tetragonal Mn$_2$K$_3$Cl$_2$F$_5$ (I4/mmm, tetragonal)
functional: r2SCAN+U
field gradient Vzz (Mn): -0.57 ×10²¹ V/m²
field gradient's asymmetry (Mn): 0.00
quadrupole coupling size (Mn): 4.53 MHz
highest NQR line (Mn): 1.36 MHz
field gradient Vzz (Cl): 5.07 ×10²¹ V/m²
field gradient's asymmetry (Cl): 0.00

CuPr₂BaO₅ (P4/mbm)
functional: r2SCAN
bulk over shear modulus: 2.08
longitudinal sound speed: 5.56 km/s
transverse sound speed: 3.01 km/s
mean sound speed: 3.36 km/s
Debye temperature: 406 K
minimum lattice thermal conductivity: 1.1 W/(m K)

cubic IrCdLiH$_6$ (F-43m, cubic)
functional: PBEsol
lowest optical phonon at the zone centre (negative if imaginary): -190.9 cm⁻¹
mean electronic relative permittivity: 5.387
long-wavelength refractive index (mean over directions): 2.321
birefringence (extraordinary less ordinary index): 0.000

BaSi4O9 (P321), at 300 K
functional: r2SCAN
lattice thermal conductivity (a): 3.5 W/(m K)
lattice thermal conductivity (b): 3.5 W/(m K)
lattice thermal conductivity (c): 12 W/(m K)

tetragonal InPt$_4$Ca$_2$Sb$_3$ (P-4m2, tetragonal)
functional: r2SCAN
theoretical band gap with spin-orbit coupling: 0.00 eV

Zn4Ga3Al (C2/m)
functional: r2SCAN
elastic constant (C44): 25.5 GPa
elastic constant (C55): 22.8 GPa
elastic constant (C66): 38.9 GPa
elastic constant (C15): -21.2 GPa
elastic constant (C25): 1.1 GPa
elastic constant (C35): -11.6 GPa

tetragonal GaIrRhNb (I-4m2, tetragonal)
functional: r2SCAN
wavelength (dip in reflectance): 610 nm
reflectance (dip in reflectance): 51 %

Fm-3m ScB12(110) on F-43m AlSb(110)
functional: r2SCAN+rVV10
remark: this method failed a lab check: work of separation
work of separation: 1.93 J/m²

rhombohedral Cd$_4$MgS$_5$ (R3m, rhombohedral), S-site vacancy (V$_\text{S}$), crystallographic site 3a located at 0, 0, 0.15
functional: HSE06
transition level above valence band (+2/0): 1.28 eV
transition level below conduction band (+2/0): 1.10 eV

monoclinic Pd$_8$SbTe$_2$ (1 0 0) (C2/m, monoclinic), 21.4-Å-thick slab
functional: optPBE-vdW
remark: doubtful: it includes the strain energy of another functional's geometry
surface energy: 0.61 J/m²

trigonal PtTeS (P3m1, trigonal)
functional: OFR2
density of states within about 0.4 eV of the Fermi level: 0.293 states/eV per atom

tetragonal Pb$_2$CdPtLi$_4$ (P-4m2, tetragonal)
functional: HSE06
theoretical band gap: 0.00 eV

tetragonal TaPb$_2$O$_4$ (I4/mmm, tetragonal), at a pressure of 2 GPa
functional: HSE12
lowest optical phonon at the zone centre (negative if imaginary): -63.65 cm⁻¹

orthorhombic Rh$_3$Co$_2$La$_2$B$_4$ (1 1 1) (Fmmm, orthorhombic)
functional: r2SCAN
work function: 3.02 eV

monoclinic In$_2$Zn$_2$Mg$_3$ (C2/m, monoclinic)
functional: r2SCAN
permittivity at 633 nm (ε1): -22
permittivity at 633 nm (ε2): 28

trigonal Zn$_2$MgP$_2$ (P-3m1, trigonal)
functional: HSE06
theoretical band gap: 1.24 eV